Calculations on Pr2NiTiO6 (1 1 -3) [P21/c, monoclinic] with r2SCAN+U yield a surface energy σ of 1.32 J/m^2.

With DFT-r2SCAN, we obtain for Sc4ZrN4 (0 0 1) [I4/m, tetragonal] a surface energy σ of 1.38 J/m^2.

Calculations on trigonal iron thiogallate (0001) (terminated by S over Ga) with r2SCAN+rVV10 yield a surface energy σ of 0.14 J/m^2.

With DFT-r2SCAN, we obtain for the (10-11) surface of Hf3TaSb4 [R3] a surface energy σ of 1.06 J/m^2.

With DFT-r2SCAN, we obtain for ScFe4Si2 (1 3 0) [Pnnm, orthorhombic] a surface energy σ of 2.15 J/m^2.

Calculations on Ti7Ge16OsO48 (1 0 0) [P2, monoclinic] with DFT-r2SCAN yield a surface energy σ of 0.66 J/m^2.

Calculations on a (6 2 1) slab of praseodymium trihydride (PrH3) [C2/m, monoclinic] with DFT-PBEsol yield a surface energy σ of 0.89 J/m^2.

With DFT-r2SCAN, we obtain for Tm3MgIr4 (01-15) [R-3m, rhombohedral] a surface energy σ of 1.94 J/m^2.

Calculations on the (211) surface of HfTiRu2 [Fm-3m] with DFT-r2SCAN yield a surface energy σ of 2.81 J/m^2.

With DFT-r2SCAN, we obtain for Ti3Co3GaGe2 (10-11) [P-62m, hexagonal] a surface energy σ of 2.09 J/m^2.

Calculations on the (131) surface of Li2GeO3 [C2/m] with DFT-r2SCAN yield a surface energy σ of 0.87 J/m^2.

Calculations on HgZn2Te3 (1 1 0) [Cmc21, orthorhombic] with DFT-r2SCAN yield a surface energy σ of 0.19 J/m^2.